When In6GaSb7 (R3, #146) is calculated with r2SCAN, the cell volume (hexagonal axes, Z = 3) is 1438 Å³. We ran r2SCAN on TlCrGeSeS3 (P2_1/m, #11) and found that its unit cell volume is 329.1 Å³ and its number of formula units Z is 2.